DFT results

r2SCAN run on C3Ca20O42Si8 (No. 1), interstitial O finished: binding energy of one added O atom = 0.62 eV, volume that one added O atom takes up = -6.2 Å³
r2SCAN+rVV10 run on BeCd3Se4 (No. 215), O interstitial defect finished: binding energy of one added O atom = 0.87 eV, volume that one added O atom takes up = 12.2 Å³, change of the cell's net moment with one O atom added = 0.00 μB
r2SCAN run on hcp Ni (P63/mmc), interstitial O finished: binding energy of one added O atom = 0.27 eV, volume that one added O atom takes up = 10.0 Å³, change of the cell's net moment with one O atom added = 0.63 μB